Compound & Space group & Functional & Unit-cell volume (3 atoms) [Å³] & Volume per atom [Å³] \\
\hline
CdI2-type MgBr2 & P-3m1 & PBE+D3 & 80.67 & 26.89 \\